First-principles data

* KOH·5H2O in #35: r2SCAN+rVV10 volume of the unit cell 525.6 Å³, number of atoms in the cell 72, volume per atom 7.300 Å³
* TaPt2Al in P4/mmm: PBEsol volume of the unit cell 60.23 Å³, number of formula units Z 1, volume per atom 15.06 Å³
* Au6Cd7F2 in #71: r2SCAN+rVV10 volume of the unit cell (Z = 2) 525.6 Å³
* CsCu2BiCl6 in #148: PBEsol volume of the unit cell (hexagonal axes, Z = 3) 969.3 Å³
* Sn3Si3N8 in R3: r2SCAN volume of the unit cell (hexagonal axes) 511.1 Å³, number of atoms in the cell 42
* Ta3TiC2Sn2 in #156: r2SCAN volume of the unit cell 123.9 Å³, number of atoms in the cell 8
* Mg8Pd2In in C2/m: r2SCAN volume of the unit cell 466.6 Å³, number of atoms in the cell 22
* B2 AuZn: PBEsol volume of the unit cell 30.66 Å³, number of atoms in the cell 2
* TiNbC in P3m1: PBEsol volume of the unit cell 39.64 Å³, number of atoms in the cell 3
* ScZr3 in Pm-3m: r2SCAN+rVV10 volume of the unit cell 92.68 Å³, number of atoms in the cell 4, volume per atom 23.17 Å³
* Zr2HgN in #63: PET-OMat-S (machine-learned potential) volume of the unit cell (16 atoms) 273.1 Å³
* HfGeTe in #129: PBEsol volume of the unit cell (6 atoms) 124.1 Å³, volume per atom 20.68 Å³
* AgCuIn2Se2Te2 in C2: HSE06 volume of the unit cell 469.5 Å³, number of formula units Z 2, volume per atom 29.35 Å³
* scandium orthotantalate in #119: PBEsol volume of the unit cell 157.4 Å³, number of formula units Z 2
* PdNb4Se8 in P63/mmc: r2SCAN volume of the unit cell (Z = 2) 547.0 Å³
* Zr2VN in #71: r2SCAN volume of the unit cell (8 atoms) 129.2 Å³, volume per atom 16.15 Å³